Formula; Symmetry; Functional; net magnetization [T]
Ca2 Co1 O6 Re1; P2₁/c, monoclinic; r2SCAN+U; 0.20